First-principles data

Q: What does DFT-r2SCAN give for Cl4 F1 K2 Mn1 (No. 123) (remark: another spin order may be lower)?
A: The magnetic moment is 4.0 μB/formula unit.

Task: estimate the DFT-r2SCAN result for Cl6 Cs2 Sc1 Tl1 (No. 225).
Answer: magnetic moment 0.00 μB/formula unit

Q: What does r2SCAN+D3(BJ) give for C20H16Br4FeS8Se8 (No. 2) (remark: another spin order may be lower)?
A: The magnetic moment is 4.82 μB/formula unit.

Task: estimate the DFT-r2SCAN result for Al2 N4 Ti1 Zn1 (No. 31).
Answer: magnetic moment 0.00 μB/formula unit

Q: What does DFT-r2SCAN give for Co1 Lu1 Si1 (No. 62)?
A: The magnetic moment is 0.00 μB/formula unit.

Task: estimate the DFT-r2SCAN result for O1 P1 Tc1 Th1 (No. 129).
Answer: magnetic moment 0.00 μB/formula unit

Task: estimate the r2SCAN+rVV10 result for RuIr2O7 (P21/c).
Answer: magnetic moment 0.00 μB/formula unit

Q: What does r2SCAN+U give for La3 O8 Pu1 (No. 63)?
A: The magnetic moment is 0.00 μB/formula unit.

Q: What does r2SCAN+rVV10 give for Nb12 Te16 Tl1 (No. 147)?
A: The magnetic moment is 0.00 μB/formula unit.

Task: estimate the DFT-r2SCAN result for LiPuZrS4 (Imma).
Answer: magnetic moment 5.00 μB/formula unit

Task: estimate the r2SCAN+rVV10 result for Cl1 Cr1 I1 (No. 59).
Answer: magnetic moment 0.00 μB/formula unit

Task: estimate the GAM result for Co1 Cu8 (No. 139) (remark: other calculations of this phase find no net moment).
Answer: magnetic moment 1.68 μB/formula unit

Q: What does rev-vdW-DF2 give for Ti3CrSe8 (P-3m1) (remark: another spin order may be lower)?
A: The magnetic moment is 2.59 μB/formula unit.

Q: What does DFT-r2SCAN give for S4 Sc3 Zr2 (No. 164)?
A: The magnetic moment is 0.00 μB/formula unit.

Task: estimate the DFT-r2SCAN result for Co1 N4 V1 Y2 (No. 47).
Answer: magnetic moment 0.00 μB/formula unit

Task: estimate the DFT-HSE06 result for Fe2 Pt1 (No. 227).
Answer: magnetic moment 6.22 μB/formula unit

Q: What does DFT-HSE06 give for Cu1 N2 P1 (No. 122)?
A: The magnetic moment is 0.00 μB/formula unit.

Task: estimate the RPBE result for manganese disulfide (No. 205) (remark: other calculations of this phase find no net moment).
Answer: magnetic moment 1.01 μB/formula unit

Q: What does DFT-r2SCAN give for N6 Re1 Ta1 Y2 (No. 7)?
A: The magnetic moment is 0.00 μB/formula unit.

Q: What does DFT-r2SCAN give for Al16 As1 P15 (No. 10)?
A: The magnetic moment is 0.00 μB/formula unit.

Q: What does r2SCAN+rVV10 give for CuHgPCl (I4/mmm)?
A: The magnetic moment is 0.00 μB/formula unit.

Q: What does r2SCAN+rVV10 give for Br6 K1 Li1 Ru1 (No. 149)?
A: The magnetic moment is 0.00 μB/formula unit.

Q: What does DFT-r2SCAN give for Ac1 Al1 Ni1 (No. 198)?
A: The magnetic moment is 0.00 μB/formula unit.

Task: estimate the DFT-HSE06 result for HfVZrCrN4 (Pmm2) (remark: another spin order may be lower).
Answer: magnetic moment 5.14 μB/formula unit

Task: estimate the DFT-r2SCAN result for Nb7C3 (P63).
Answer: magnetic moment 0.00 μB/formula unit

Q: What does PBE+U give for Ba3 Mn1 O5 (No. 140)?
A: The magnetic moment is 0.00 μB/formula unit.

Task: estimate the r2SCANh result for As8 Ga32 N1 P23 (No. 121).
Answer: magnetic moment 0.00 μB/formula unit

Task: estimate the DFT-r2SCAN result for Bi2 Ce1 Li3 (No. 12) (remark: another spin order may be lower).
Answer: magnetic moment 1.00 μB/formula unit

Task: estimate the DFT-PBEsol result for Ni1 Si1 V1 (No. 216) (remark: another spin order may be lower).
Answer: magnetic moment 0.88 μB/formula unit

Task: estimate the DFT-r2SCAN result for Co2 O6 Tc1 (No. 162) (remark: the magnetic order is undecided).
Answer: magnetic moment 0.98 μB/formula unit

Task: estimate the r2SCAN+rVV10 result for Fe1 P2 Ru1 (No. 26).
Answer: magnetic moment 0.07 μB/formula unit

Q: What does DFT-r2SCAN give for ZrGe7 (P2/c)?
A: The magnetic moment is 0.00 μB/formula unit.